Computed values

1. BiSc2Ga3N6 (space group P3m1): DFT (PBEsol) volume of the conventional unit cell (Z = 1) 133.4 Å³